{"compound": "MnTe(10-10) grown on Si(111), coincidence cell 3", "method": "r2SCAN+rVV10", "shortest distance across [Å]": 2.52}
{"compound": "RuSi(100) grown on InSb(100), coincidence cell 2", "method": "r2SCAN+rVV10", "shortest distance across [Å]": 2.62, "interface dipole [eV]": -0.232}
{"compound": "TbNiSb(110) grown on Ba3P4(100)", "method": "r2SCAN+rVV10", "shortest distance across [Å]": 2.21}
{"compound": "Pm-3m ScAl3(111) on R-3m Bi2Te2Se(0001)", "method": "r2SCAN+rVV10", "shortest distance across [Å]": 2.88}
{"compound": "ZrRu(100) grown on MgTe2(100)", "method": "r2SCAN+rVV10", "shortest distance across [Å]": 2.68, "interface dipole [eV]": -1.24}
{"compound": "GdScO3(110) grown on trigonal GeO2(10-10)", "method": "r2SCAN+rVV10", "shortest distance across [Å]": 1.73}
{"compound": "BaAu2P4(001) grown on Ca4P2O(001)", "method": "r2SCAN+rVV10", "shortest distance across [Å]": 2.21}
{"compound": "CuAl(001) grown on Ba2In2O5(100)", "method": "r2SCAN+rVV10", "shortest distance across [Å]": 1.78, "interface dipole [eV]": 0.576}